First-principles data

When AuGaSn2 in R3m is calculated with r2SCAN, the electric field gradient (EFG) V_zz at gallium nuclei is 1.16 ×10²¹ V/m², the EFG asymmetry parameter η at the Ga site is 0.00, the Ga NQCC (absolute value) is 4.79 MHz and the highest nuclear quadrupole resonance frequency of gallium is 2.40 MHz.

When HfZr₅N₅ in C2/m is calculated with r2SCAN, the electronic density of states N(E_F) with SO coupling is 0.40 per eV per atom and the binding energy per atom relative to free atoms (SOC included) is 7.05 eV atom⁻¹.

When Cd₆S₂Te₃Se in P1 (fixed Hg₆S₂Te₃Se cell) is calculated with PBEsol (remark: without LO-TO splitting), the highest optical phonon frequency at Γ is 259 cm⁻¹.

When ordered Ga₀.₇₅Al₀.₂₅As₀.₇₅Sb₀.₂₅ in R3m (under +3.6% shear between [0001] and [11̄00]) is calculated with r2SCAN, the lowest Γ-point phonon frequency excluding acoustic modes (imaginary reported as negative) is 43.69 cm⁻¹.

When Hf₁₆Ni₃₁HgAl₁₆ in Cm is calculated with r2SCAN, the mean atomic volume is 14 Å^3/atom.

We ran r2SCAN+U on Mn₂CrSbO₆ in P2₁/c and found that its bulk modulus is 194 GPa.

We ran r2SCAN on LiAgCu₂HfTe₂S₂ in Cmm2 and found that its magnetic moment per atom is 0.0 μB per atom.

When TlCdMoF₇ in Cmcm is calculated with r2SCAN+U, the hole effective mass along c is 6.5 m_e, the hole effective mass along the b axis is 14 m_e and the m_h* along a is 46 m_e.